DFT results

Task: estimate the r2SCAN+U result for Ca1 Fe1 O5 Ta1 in C2/c.
Answer: effective electron mass m*_e (∥ [101]) 3.3 m_0, m_e* at 5° from [10−1] 11 m_0 and electron effective mass along b 15 m_0

Task: estimate the r2SCAN+U result for Co2 Mg1 Mn1 O6 in R3.
Answer: calculated smallest valence-to-conduction band separation at the same k-point 2.41 eV

Q: What does r2SCAN give for Ga2 La3 Zn9 in Immm?
A: The ΔE_f is -0.4 eV per atom.

Task: estimate the r2SCAN result for PaTiO4Cl in C2/m.
Answer: electron effective mass 3.60 m_0

Q: What does r2SCAN+rVV10 give for O12 Sb3 Sn1 Tl2 in P312?
A: The magnetic moment is 0.0 Bohr magnetons per atom.

Task: estimate the r2SCAN result for Y1 Zn5 in P6/mmm.
Answer: F_vib including zero-point energy at 50 K 26 meV atom⁻¹, F_vib including zero-point energy at 100 K 21 meV atom⁻¹, F_vib including zero-point energy at 200 K -1 meV atom⁻¹, F_vib including zero-point energy at 298 K -34 meV atom⁻¹, F_vib including zero-point energy at 600 K -180 meV atom⁻¹ and F_vib including zero-point energy at 1000 K -433 meV atom⁻¹

Task: estimate the r2SCAN+rVV10 result for C6H3N3O9 in P21.
Answer: electron effective mass 9.00 m_0

Task: estimate the r2SCAN result for YAg2In in Fm-3m.
Answer: DOS within ~0.4 eV of E_F 0.338 states/eV per atom

Q: What does r2SCAN give for F3 Rb1 in P212121?
A: The Bader volume averaged over Rb sites is 25.4 Å^3 and the Bader volume averaged over F sites is 15.4 Å^3.

Q: What does HSE06 give for an interstitial platinum atom (Pt_i) in Hf33.33O66.67 glass (mean over sites) (remark: this method failed its lab check; a learned potential made the glass)?
A: The defect U_eff, charge state +3 is -0.07 eV, the defect U_eff, charge state +2 is 1.75 eV, the defect U_eff, charge state +1 is -0.63 eV and the defect U_eff, charge state 0 is 2.35 eV.

Q: What does r2SCAN give for Mg1 Sr5 Zn2 in I4/mcm?
A: The logarithmic derivative of the magnetic moment with respect to volume is -2.23 and the K is 18.7 GPa.

Task: estimate the spin-polarised G₀W₀@HSE06 result for O13 Ti8 in R-3.
Answer: onset of empty d states above E_C in HSE06-based G0W0 0.00 eV

Task: estimate the HSE06 result for Ca1 Cl6 Zr1 in C2/m.
Answer: calculated 1L band gap 4.72 eV

Q: What does MACE-MPA-0 (machine-learned potential) give for Bi2 La1 Y1 in R-3m (+0.5% biaxial strain in the (10-10) plane)?
A: The lowest optical-branch frequency at the BZ center (negative for an imaginary mode) is 78.29 cm⁻¹.

Q: What does HSE06 give for Cu1 O1 Te1 Y1 in P4/nmm?
A: The average volume per atom is 19 Å³ per atom.

Q: What does MACE-MPA-0+D3(BJ) (machine-learned potential) give for O6 Ru1 Sr1 Te1 in P312 (-2.4% uniaxial strain along [0001]) (remark: without LO-TO splitting)?
A: The top zone-centre optical mode is 608 cm⁻¹.

Task: estimate the r2SCAN result for Al1 Pd2 Sn1 in Pmc21 (1 + 1 superlattice).
Answer: average volume per atom 17 Å³ per atom

Task: estimate the r2SCAN with spin–orbit coupling result for Cu2HgSnTeSe3 in Cm (remark: The undoped crystal's own electrons and holes change the coefficient by 10 μV/K or more up to 10²⁰ per cm³ at 300 K, up to 10²⁰ at 600 K and up to 10²⁰ at 900 K, and the second set's often at heavier doping and lower temperature too. Those values, of which some even have their sign reversed, hang on the overlap, and on giving electrons and holes the same relaxation time. r2SCAN can close a real gap).
Answer: undoped thermopower S at 300 K with relaxation time inversely proportional to the DOS -88 μV K⁻¹, undoped thermopower S at 600 K with relaxation time inversely proportional to the DOS -80 μV K⁻¹ and undoped thermopower S at 900 K with relaxation time inversely proportional to the DOS -71 μV K⁻¹

Task: estimate the HSE06 result for Cu1 Pt1 S2 Sb1 in Cmc21.
Answer: calculated energy band gap 0.4 eV

Task: estimate the r2SCAN+rVV10 result for Ag1 As1 Rb2 S4 in P-1.
Answer: G-modulus 9.3 GPa, E-modulus 24.4 GPa, Poisson ratio (ν) 0.31, ρ 3.65 g cm⁻³, K 20.4 GPa and universal anisotropy index A^U 1.6

Q: What does r2SCAN give for an ErAu contact to Si(111)?
A: The interfacial energy is 0.20 J/m2.

Q: What does r2SCAN give for Er3Ru2Ge3 in Cmcm?
A: The d_NN(Ru–Ge) is 2.42 angstrom and the d_NN(Er–Ge) is 2.91 angstrom.

Task: estimate the r2SCAN+rVV10 result for Cu1 Rb3 Se2 in R-3c.
Answer: electron effective mass 0.38 m_0

Task: estimate the PET-OMat-S (machine-learned potential) result for Au2 Pd6 V1 in C2/m (+4.5% shear strain between [001] and [010]).
Answer: total energy per atom referenced to zero strain 7.956 meV atom⁻¹ and shear stress component 3.645 GPa

Task: estimate the r2SCAN result for Ca2 Mn1 N4 W1 in Pmn21.
Answer: magnetic moment 0.0 Bohr magnetons per atom

Task: estimate the r2SCAN and r2SCAN+rVV10 result for Sn2SeS in Pmc21.
Answer: largest linear electro-optic coefficient 7.39 pm/V, max. electro-optic FOM (n³r) 384 pm/V and maximum n³r/ε with ε along the applied field 12.3 pm/V

Task: estimate the HSE06 result for Al6 Ba4 O12 Te1 in I-43m (on the lattice of Sr4Al6O12Te).
Answer: calculated energy band gap 4.0 eV

Task: estimate the r2SCAN+U result for F6 Ge1 Rb2 V1 in Fm-3m.
Answer: magnetic moment 0.3 Bohr magnetons per atom

Task: estimate the HSEsol result for Au2 Ga2 Sr1 in Fddd.
Answer: DOS within ~0.2 eV of E_F 0.406 states/eV per atom

Task: estimate the HSE06 result for sulfur incorporated on the carbon sublattice (S_C) in 3C-SiC (remark: shallow levels aren't counted).
Answer: only stable defect charge 2 e

Q: What does r2SCAN+D3(BJ) give for S2 Se4 Zr3 in P-3m1 (on the lattice of Pt3S2Se4)?
A: The DOS within ~0.2 eV of E_F is 0.143 states/eV per atom.

Q: What does G0W0+BSE give for Ga1 O6 Sc3 in R3?
A: The exciton binding energy (lowest direct state) is 0.705 eV, the lowest bright exciton energy is 6.018 eV, the strong-absorption onset (α = 10 μm⁻¹) is 5.948 eV, the 589 nm reflectivity is 12.69 % and the refractive index at 589 nm is 2.107.